DFT results

r²SCAN run on Y-Zn-Sn compound YZnSn2 [#129] finished: √⟨u²⟩ per Cartesian component for Y at 0 K = 0.041 Å, √⟨u²⟩ per Cartesian component for Zn at 0 K = 0.057 Å, √⟨u²⟩ per Cartesian component for Sn at 0 K = 0.045 Å
r2SCAN+D3(BJ) run on Hf2PtSe4Te2 [#8] finished: ρ = 7.946 g/cm3, average nearest-neighbor distance = 2.602 Å, a = 19.19 Å, length of lattice vector b = 3.819 Å, unit cell dimension c = 6.407 Å, β (conventional cell) = 91.46 deg
r2SCAN+rVV10 run on Ni2PdTe6 [P-31m] (remark: metallic, and in good metals electrons carry most of the heat) finished: bulk-to-shear modulus ratio = 2.11, longitudinal speed of sound = 3.46 km/s, shear wave velocity = 1.87 km/s, Debye-averaged speed of sound = 2.08 km/s, Debye characteristic temperature = 217 K, minimal lattice thermal conductivity (k_min) = 0.49 W/m-K
r2SCAN+rVV10 run on KPb2Br5 [P21/c] finished: hole mass 11° off the c-axis = 1.2 m₀, hole eff. mass (b direction) = 2.7 m₀, hole effective mass mh* at 11° from the (100) normal = 2.8 m₀
r²SCAN run on BaNb3O7N [#8] finished: NN Nb–N separation = 1.77 Å, NN Nb–O separation = 1.78 Å, NN Ba–O separation = 2.69 Å
PET-OMAD-S (machine-learned potential) run on Ta2Si (ditantalum silicide) [#140] finished: B0 = 192 GPa
PBEsol run on Ti2PdN (titanium palladium nitride) [#194] finished: volume = 12.4 Å³ per atom
r²SCAN run on BaZn2GaP [I4mm] finished: EFG Vzz (Ba) = 4.73 ×10²¹ V/m², η of the EFG at Ba = 0.00, magnitude of the Ba quadrupole coupling constant = 27.0 MHz, frequency of the uppermost Ba NQR line = 13.5 MHz, EFG Vzz (Zn) = -3.96 ×10²¹ V/m², η of the EFG at Zn = 0.80
r2SCAN+rVV10 run on cubic palladium(100)/orthorhombic bismuth metasilicate (110) (remark: this method failed a lab check: work of separation) finished: work of separation per unit area = 1.25 J/m2
r²SCAN run on Rb3Sc(OH)6 [#167] finished: bulk-to-shear modulus ratio = 2.18, longitudinal speed of sound = 3.69 km/s, shear wave velocity = 1.97 km/s, Debye-averaged speed of sound = 2.20 km/s, Debye characteristic temperature = 276 K, minimal lattice thermal conductivity (k_min) = 0.76 W/m-K
r²SCAN run on La2Ir2CuSi3 (lanthanum iridium copper silicide) [#38], iridium-193 Mössbauer spectra finished: ⟨δ⟩ relative to Ir metal = -0.07 mm/s
r2SCAN with HSE06 band edges run on Ba(PF6)F [P-1], Y on Ba's site, in the growth that favours it most finished: E_form (EF at midgap) = 1.04 eV